Calculated properties

We ran r²SCAN+SOC on cubic ordered Ga$_{0.875}$Al$_{0.125}$P (F$\bar{4}$3m) and found that its carrier concentration n = p in the undoped material at 900 K is 1.5e+15 cm^-3.

When hexagonal iridium tin boride Ir$_6$Sn$_5$B$_2$ (P$\bar{6}$2m) is calculated with r²SCAN+SOC (remark: The undoped crystal's own electrons and holes change the coefficient by 10 μV/K or more up to 10²¹ per cm³ at 300 K, up to 10²¹ at 600 K and up to 10²¹ at 900 K, and the second set's often at heavier doping and lower temperature too. Those values, of which some even have their sign reversed, hang on the overlap, and on giving electrons and holes the same relaxation time. r2SCAN can close a real gap. HSE06 gives these bands no gap), the carrier concentration n = p in the undoped material at 300 K is 8.2e+20 cm^-3, the carrier concentration n = p in the undoped material at 600 K is 9.1e+20 cm^-3 and the carrier concentration n = p in the undoped material at 900 K is 1.1e+21 cm^-3.

When monoclinic bismuth indium sulfide BiInS$_3$ (P2$_1$/m) is calculated with r²SCAN+SOC (remark: The undoped crystal's own electrons and holes change the coefficient by 10 μV/K or more up to 10¹⁸ per cm³ at 900 K, and the second set's often at heavier doping and lower temperature too. Those values hang on the gap, and on giving electrons and holes the same relaxation time. r2SCAN usually makes a gap too narrow. HSE06 gives these bands a gap of 1.39 eV), the carrier concentration n = p in the undoped material at 600 K is 3.2e+15 cm^-3 and the carrier concentration n = p in the undoped material at 900 K is 2.2e+17 cm^-3.

We ran HSE06+SOC on monoclinic strontium copper scandium selenide SrCuScSe$_3$ (P2$_1$/m) and found that its carrier concentration n = p in the undoped material at 600 K is 4.5e+14 cm^-3 and its carrier concentration n = p in the undoped material at 900 K is 4.8e+16 cm^-3.

We ran HSE06+SOC on orthorhombic CdZn$_4$Te$_4$Se (Imm2) and found that its carrier concentration n = p in the undoped material at 900 K is 2.3e+14 cm^-3.

When V2O5 (C2/m) is calculated with r²SCAN+SOC, the carrier concentration n = p in the undoped material at 900 K is 6.3e+15 cm^-3.

We ran r²SCAN+SOC on tetragonal La$_2$HfN$_2$Se$_2$ (I4/mmm) (remark: The undoped crystal's own electrons and holes change the coefficient by 10 μV/K or more up to 10¹⁸ per cm³ at 900 K, and the second set's often at heavier doping and lower temperature too. Those values hang on the gap, and on giving electrons and holes the same relaxation time. r2SCAN usually makes a gap too narrow. HSE06 gives these bands a gap of 1.59 eV) and found that its carrier concentration n = p in the undoped material at 600 K is 1.8e+15 cm^-3 and its carrier concentration n = p in the undoped material at 900 K is 1.1e+17 cm^-3.

When GeAs4Te7 (P-3m1) is calculated with r²SCAN+SOC (remark: The undoped crystal's own electrons and holes change the coefficient by 10 μV/K or more up to 10¹⁸ per cm³ at 300 K, up to 10¹⁹ at 600 K and up to 10²⁰ at 900 K, and the second set's often at heavier doping and lower temperature too. Those values, of which some even have their sign reversed, hang on the gap, and on giving electrons and holes the same relaxation time. r2SCAN usually makes a gap too narrow), the carrier concentration n = p in the undoped material at 300 K is 4.3e+17 cm^-3, the carrier concentration n = p in the undoped material at 600 K is 8.5e+18 cm^-3 and the carrier concentration n = p in the undoped material at 900 K is 3.8e+19 cm^-3.

We ran HSE06+SOC on orthorhombic Cu$_3$TaTe$_2$Se$_2$ (Cmm2) and found that its carrier concentration n = p in the undoped material at 900 K is 2.2e+15 cm^-3.

We ran HSE06+SOC on HfZr2N4 (Cmcm) and found that its carrier concentration n = p in the undoped material at 600 K is 6.9e+16 cm^-3 and its carrier concentration n = p in the undoped material at 900 K is 1.3e+18 cm^-3.

When rhombohedral zirconium chloride ZrCl (R$\bar{3}$m) is calculated with r²SCAN+SOC (remark: The undoped crystal's own electrons and holes change the coefficient by 10 μV/K or more up to 10²⁰ per cm³ at 300 K, up to 10²⁰ at 600 K and up to 10²¹ at 900 K, and the second set's often at heavier doping and lower temperature too. Those values, of which some even have their sign reversed, hang on the overlap, and on giving electrons and holes the same relaxation time. r2SCAN can close a real gap. HSE06 gives these bands no gap), the carrier concentration n = p in the undoped material at 300 K is 4.1e+20 cm^-3, the carrier concentration n = p in the undoped material at 600 K is 4.8e+20 cm^-3 and the carrier concentration n = p in the undoped material at 900 K is 5.8e+20 cm^-3.

When WSeS (P-6m2) is calculated with r²SCAN+SOC (remark: The undoped crystal's own electrons and holes change the coefficient by 10 μV/K or more up to 10¹⁸ per cm³ at 600 K and up to 10¹⁹ at 900 K, and the second set's often at heavier doping and lower temperature too. Those values hang on the gap, and on giving electrons and holes the same relaxation time. r2SCAN usually makes a gap too narrow. HSE06 gives these bands a gap of 0.98 eV), the carrier concentration n = p in the undoped material at 600 K is 7.9e+16 cm^-3 and the carrier concentration n = p in the undoped material at 900 K is 1.5e+18 cm^-3.

When Sr3Si2P4 (C2/c) is calculated with r²SCAN+SOC (remark: The undoped crystal's own electrons and holes change the coefficient by 10 μV/K or more up to 10¹⁸ per cm³ at 900 K, and the second set's often at heavier doping and lower temperature too. Those values hang on the gap, and on giving electrons and holes the same relaxation time. r2SCAN usually makes a gap too narrow. HSE06 gives these bands a gap of 1.56 eV), the carrier concentration n = p in the undoped material at 600 K is 1e+15 cm^-3 and the carrier concentration n = p in the undoped material at 900 K is 1e+17 cm^-3.

We ran HSE06+SOC on Zr3TiS8 (R-3m) and found that its carrier concentration n = p in the undoped material at 900 K is 6.8e+16 cm^-3.

We ran HSE06+SOC on pyrite-type NiP$_2$ and found that its carrier concentration n = p in the undoped material at 300 K is 3.6e+19 cm^-3, its carrier concentration n = p in the undoped material at 600 K is 9.3e+19 cm^-3 and its carrier concentration n = p in the undoped material at 900 K is 1.8e+20 cm^-3.

When PtSiS (Pca21) is calculated with HSE06+SOC, the carrier concentration n = p in the undoped material at 900 K is 1.3e+15 cm^-3.

When FeSi-type PtGa is calculated with r²SCAN+SOC (remark: The undoped crystal's own electrons and holes change the coefficient by 10 μV/K or more up to 10²¹ per cm³ at 300 K, up to 10²¹ at 600 K and up to 10²¹ at 900 K, and the second set's often at heavier doping and lower temperature too. Those values hang on the overlap, and on giving electrons and holes the same relaxation time. HSE06 gives these bands no gap), the carrier concentration n = p in the undoped material at 300 K is 1.2e+21 cm^-3, the carrier concentration n = p in the undoped material at 600 K is 1.3e+21 cm^-3 and the carrier concentration n = p in the undoped material at 900 K is 1.4e+21 cm^-3.

We ran r²SCAN+SOC on monoclinic PdSO$_3$ (P2$_1$/m) (remark: The undoped crystal's own electrons and holes change the coefficient by 10 μV/K or more up to 10¹⁹ per cm³ at 900 K, and the second set's often at heavier doping and lower temperature too. Those values hang on the gap, and on giving electrons and holes the same relaxation time. r2SCAN usually makes a gap too narrow. HSE06 gives these bands a gap of 2.38 eV) and found that its carrier concentration n = p in the undoped material at 600 K is 7.4e+15 cm^-3 and its carrier concentration n = p in the undoped material at 900 K is 4.7e+17 cm^-3.

We ran HSE06+SOC on rhombohedral ordered CdSe$_{0.25}$S$_{0.75}$ (R3m) and found that its carrier concentration n = p in the undoped material at 900 K is 1.1e+15 cm^-3.

We ran r²SCAN+SOC on C6H4CuN5 (P-1) (remark: The holes are so heavy that they may hop rather than move in bands, which the calculation assumes) and found that its carrier concentration n = p in the undoped material at 900 K is 1.6e+16 cm^-3.

We ran r²SCAN+SOC on MgP2 (Cmce) (remark: The undoped crystal's own electrons and holes change the coefficient by 10 μV/K or more up to 10¹⁸ per cm³ at 900 K, and the second set's often at heavier doping and lower temperature too. Those values hang on the gap, and on giving electrons and holes the same relaxation time. r2SCAN usually makes a gap too narrow. HSE06 gives these bands a gap of 1.30 eV) and found that its carrier concentration n = p in the undoped material at 600 K is 1.6e+15 cm^-3 and its carrier concentration n = p in the undoped material at 900 K is 8.7e+16 cm^-3.

We ran r²SCAN+SOC on K2PdSe2 (Immm) (remark: The undoped crystal's own electrons and holes change the coefficient by 10 μV/K or more up to 10¹⁹ per cm³ at 900 K, and the second set's often at heavier doping and lower temperature too. Those values, of which some even have their sign reversed, hang on the gap, and on giving electrons and holes the same relaxation time. r2SCAN usually makes a gap too narrow. HSE06 gives these bands a gap of 1.62 eV) and found that its carrier concentration n = p in the undoped material at 600 K is 2e+16 cm^-3 and its carrier concentration n = p in the undoped material at 900 K is 1e+18 cm^-3.

We ran HSE06+SOC on monoclinic IrSiTe (P2$_1$/c) and found that its carrier concentration n = p in the undoped material at 900 K is 2.6e+16 cm^-3.

We ran HSE06+SOC on pyrite-type PtSb$_2$ (Pa$\bar{3}$) and found that its carrier concentration n = p in the undoped material at 300 K is 1.9e+18 cm^-3, its carrier concentration n = p in the undoped material at 600 K is 1.9e+19 cm^-3 and its carrier concentration n = p in the undoped material at 900 K is 5.9e+19 cm^-3.

We ran r²SCAN+SOC on orthorhombic CoAsS (Pmn2$_1$) (remark: The undoped crystal's own electrons and holes change the coefficient by 10 μV/K or more up to 10¹⁹ per cm³ at 300 K, up to 10²⁰ at 600 K and up to 10²⁰ at 900 K, and the second set's often at heavier doping and lower temperature too. Those values hang on the gap, and on giving electrons and holes the same relaxation time. r2SCAN usually makes a gap too narrow. HSE06 gives these bands a gap of 0.78 eV) and found that its carrier concentration n = p in the undoped material at 300 K is 4.9e+18 cm^-3, its carrier concentration n = p in the undoped material at 600 K is 3e+19 cm^-3 and its carrier concentration n = p in the undoped material at 900 K is 7.8e+19 cm^-3.

When monoclinic AgHgSbSe$_2$ (P2$_1$/m) is calculated with HSE06+SOC, the carrier concentration n = p in the undoped material at 300 K is 2e+16 cm^-3, the carrier concentration n = p in the undoped material at 600 K is 1.9e+18 cm^-3 and the carrier concentration n = p in the undoped material at 900 K is 1.1e+19 cm^-3.

We ran r²SCAN+SOC on SrCaZnSb2 (Cmc21) (remark: The undoped crystal's own electrons and holes change the coefficient by 10 μV/K or more up to 10¹⁹ per cm³ at 600 K and up to 10¹⁹ at 900 K, and the second set's often at heavier doping and lower temperature too. Those values, of which some even have their sign reversed, hang on the gap, and on giving electrons and holes the same relaxation time. r2SCAN usually makes a gap too narrow. HSE06 gives these bands a gap of 0.42 eV) and found that its carrier concentration n = p in the undoped material at 300 K is 3.2e+16 cm^-3, its carrier concentration n = p in the undoped material at 600 K is 1.3e+18 cm^-3 and its carrier concentration n = p in the undoped material at 900 K is 6.3e+18 cm^-3.

We ran r²SCAN+SOC on tetragonal hafnium zirconium platinum antimonide HfZr$_2$Pt$_4$Sb$_4$ (I$\bar{4}$2m) (remark: The undoped crystal's own electrons and holes change the coefficient by 10 μV/K or more up to 10¹⁸ per cm³ at 900 K, and the second set's often at heavier doping and lower temperature too. Those values hang on the gap, and on giving electrons and holes the same relaxation time. HSE06 gives these bands a gap of 1.15 eV) and found that its carrier concentration n = p in the undoped material at 600 K is 6.1e+15 cm^-3 and its carrier concentration n = p in the undoped material at 900 K is 3.2e+17 cm^-3.

When tetragonal barium telluride BaTe$_3$ (P$\bar{4}$2$_1$m) is calculated with r²SCAN+SOC (remark: The undoped crystal's own electrons and holes change the coefficient by 10 μV/K or more up to 10¹⁹ per cm³ at 900 K, and the second set's often at heavier doping and lower temperature too. Those values hang on the gap, and on giving electrons and holes the same relaxation time. r2SCAN usually makes a gap too narrow. HSE06 gives these bands a gap of 1.38 eV), the carrier concentration n = p in the undoped material at 600 K is 1.3e+16 cm^-3 and the carrier concentration n = p in the undoped material at 900 K is 6.8e+17 cm^-3.

When triclinic zinc aluminum boride ZnAl$_2$B$_{28}$ (P1) is calculated with HSE06+SOC, the carrier concentration n = p in the undoped material at 600 K is 8.5e+14 cm^-3 and the carrier concentration n = p in the undoped material at 900 K is 1e+17 cm^-3.